DFT results

At the r2SCAN level, tetragonal Pd5ZnAl4 (P4/mmm) shows an ε′(633 nm) of -9.0 and an imaginary relative permittivity (2nk) at 633 nm of 2.5.
At the HSE06 with spin–orbit coupling level, holes in Sr2ZnHfS5 (Cmc21) shows a thermoelectric power (TEP) at 300 K with doping of 1e+18 per cubic centimetre of 488 μV K⁻¹, a thermoelectric power (TEP) at 300 K with doping of 1e+19 per cubic centimetre of 295 μV K⁻¹ and a thermoelectric power (TEP) at 300 K with doping of 1e+20 per cubic centimetre of 143 μV K⁻¹.
At the PBEsol level, monoclinic BaPd2Sn (C2/m) shows a lattice constant a of 7.976 angstrom, a b-axis length of 4.602 angstrom, a length of lattice vector c of 6.080 angstrom, a crystallographic density Dx of 7.759 g/cm3, an average nearest-neighbor distance ⟨dNN⟩ of 2.825 angstrom and an average distance from Ba to its 14 nearest neighbors of 3.588 angstrom.
At the r2SCAN+D3(BJ) level, monoclinic Sb4O2S2TeSe (Cm) shows a lowest optical-branch frequency at the BZ center (negative for an imaginary mode) of 22.15 cm^-1.
At the r2SCAN+U+rVV10 level, tetragonal (NH4)2VO(P2O7) (P4bm) shows a conduction-band effective mass of 28.00 mₑ.
According to PBEsol, HfRh2Ni (P4/mmm) (remark: without LO-TO splitting) has an ω_max(Γ) of 228 cm^-1.
At the HSE06 level, monoclinic V5Te4 (C2/m) shows a computed VBM–CBM gap of 0.06 eV.
At the WC level, tetragonal RhCu2Al (I4/mmm) shows a formation energy from the elements of -0.33 eV/atom.
According to HSE06 with spin–orbit coupling, holes in MgHfN2 (Pnma) has a peak thermoelectric power factor per relaxation time at 900 K for a thermopower magnitude of 100 μV/K or more of 25 ×10¹⁰ W/(m K² s).
According to G0W0+BSE, tetragonal BeCdO2 (I-42d) (pressure: 12 GPa) has an index of refraction at 589 nm (excitons included) of 2.090.
According to r2SCAN+rVV10 with HSE06 band edges, substitutional N on the Se site in orthorhombic MgZnSe2 (Pmn2_1) (2a site (0, 0.87, 0.24), most favorable growth conditions for the defect) (remark: further charges may be stable) has a defect formation energy ΔHD,q (q = +3, EF = EV) of 3.29 eV, a defect formation energy ΔHD,q (q = +1, EF = EV) of 3.00 eV, a defect formation energy ΔHD,q (q = 0, EF = EV) of 2.48 eV and a defect formation energy ΔHD,q (q = -1, EF = EV) of 2.96 eV.
According to rVV10, triclinic NBrCl (P-1) (+2.4% (100) biaxial strain) has a lowest optical-branch frequency at the BZ center (negative for an imaginary mode) of 36.64 cm^-1.
At the r2SCAN level, YMgSn2 (I-42m) shows a Fermi-level DOS projected onto Y 4d orbitals (per eV per Y atom) of 0.23, a Fermi-level DOS projected onto Sn 5s orbitals (per eV per Sn atom) of 0.023 and a Fermi-level DOS projected onto Sn 5p orbitals (per eV per Sn atom) of 0.19.
According to r2SCAN+rVV10, R32 Ni3S2(10-11)/I-42d ZnGeP2(101) (remark: this method failed a lab check: work of separation) has a work of separation (WoS) of 1.27 J/m².
At the PBEsol level, tetragonal LiBrF4 (I-4) shows a formation energy from the elements of -1.68 eV/atom.
According to r2SCAN+rVV10, orthorhombic AlGaSSe2 (Imm2) ((1,1) superlattice) has a strong-absorption onset (α = 10 μm⁻¹) of 3.759 eV, a reflectance R at λ = 589 nm of 17.84 %, a real part of the complex refractive index at 589 nm of 2.463, an imaginary part of the refractive index at 589 nm of 0.000, a real part of the complex refractive index at 193 nm of 2.358 and an imaginary part of the refractive index at 193 nm of 1.822.